First-principles data

[r²SCAN+rVV10] Ca₄InN (#63): nearest neighbours (Ca–N) = 2.30 Å, nearest neighbours (Ca–In) = 3.32 Å
[r²SCAN with HSE06 band edges] Mg₄TiN₄ (#2), Tiᵢ center: unpaired electrons (charge +4) = 0.00, unpaired electrons (charge +3) = 1, unpaired electrons (charge +2) = 0.00
[r²SCAN+rVV10] C₁₃H₈Br₂INO (#2): field gradient Vzz (O) = 13.4 ×10²¹ V/m², field gradient's asymmetry (O) = 0.34, quadrupole coupling size (O) = 8.30 MHz, highest NQR line (O) = 2.44 MHz, field gradient Vzz (N) = -7.71 ×10²¹ V/m², field gradient's asymmetry (N) = 0.01
[r²SCAN+rVV10] non-crystalline HfO₂-SrO-SiO₂-ZrO₂ (molar ratio 52:19:18:11) (remark: a learned potential made the glass): harmonic heat capacity (500 K) = 0.401 J/(g K), harmonic heat capacity (600 K) = 0.415 J/(g K)
[r²SCAN] BaNi3Cu2 (P6/mmm): absorption of a small sphere in water (400 to 700 nm) = 16 μm²/μm³, absorption of a small sphere in water (700 to 1350 nm) = 4.6 μm²/μm³
[r²SCAN+rVV10] AgMnTe₄ (#12): states at the Fermi level per eV per atom of its element (Ag 4d) = 0.054, states at the Fermi level per eV per atom of its element (Mn 3d) = 0.27, states at the Fermi level per eV per atom of its element (Te 5s) = 0.013, states at the Fermi level per eV per atom of its element (Te 5p) = 0.44
[r²SCAN with HSE06 band edges] YPS4 (I41/acd), Y vacancy, site 8a at 0 0.25 0.38 (remark: further charges may be stable): unpaired electrons (charge +1) = 0.00, unpaired electrons (charge -1) = 0.00, unpaired electrons (charge -2) = 1, unpaired electrons (charge -3) = 0.00
[Boltzmann equation in r²SCAN+rVV10, with Hg's mass set to 112.4] HgZn₂Te₃ (#9), temperature: 300, mass of: Hg, mass: 112.4: share of the lattice thermal conductivity that is tunnelling between modes at 300 K by the Boltzmann equation in r2SCAN, with one element's mass changed = 4.91 %, share of the heat-carrying phonons' scattering that is by four-phonon collisions at 300 K by the Boltzmann equation in r2SCAN, with one element's mass changed = 26.0 %, free path beyond which half of the heat is carried at 300 K by the Boltzmann equation in r2SCAN, with one element's mass changed = 96.5 nm, lattice thermal conductivity along a at 300 K by the Boltzmann equation in r2SCAN, with one element's mass changed = 2.70 W/(m K), lattice thermal conductivity along b at 300 K by the Boltzmann equation in r2SCAN, with one element's mass changed = 2.16 W/(m K), lattice thermal conductivity along c at 300 K by the Boltzmann equation in r2SCAN, with one element's mass changed = 2.56 W/(m K)
[r²SCAN + spin-orbit coupling] BaSeF₆ (#166), p-type conduction: Seebeck coefficient at 600 K (doping 1e+18 per cm³) = 767 μV/K, Seebeck coefficient at 600 K (doping 1e+19 per cm³) = 568 μV/K, Seebeck coefficient at 600 K (doping 1e+20 per cm³) = 371 μV/K, Seebeck coefficient at 600 K (doping 1e+21 per cm³) = 180 μV/K
[r²SCAN] mercury thiochromite (#227): mean spins with what they induce (Cr) = 3 μB
[r²SCAN with HSE06 band edges] tetragonal germanium oxide, Mn_Ge center: emission width at 300 K (hole capture at charge -1) = 0.71 eV
[r²SCAN] Sr₂Bi₂O₇(001) slab (#74), a half layer of O termination above a half layer of Sr₂Bi₂, a half layer of O and O, from the bulk band edges: surface ionization energy = 6.41 eV
[r²SCAN] VTi₂SiC₄ (#156): lowest optical phonon at the zone centre (negative if imaginary) = 96.14 cm⁻¹
[r²SCAN + spin-orbit coupling] BaTiCuAs₂ (#119): orbital moments (spins along c, Ti) = -0.010 μB
[r²SCAN] Ca₆Si₂O (#14): electron density of states mass = 0.54 m_e, effective density of conduction states at 300 K = 1e+19 per cm³, distance to the next conduction band = 0.00 eV, hole mass = 2.7 m_e, hole density of states mass = 3.0 m_e, effective density of valence states at 300 K = 1.3e+20 per cm³
[r²SCAN] Li4MgPt2In (P-4m2): colour CIELAB (L*) = 89, colour CIELAB (a*) = -3, colour CIELAB (b*) = 17, colour CIELAB (C*) = 18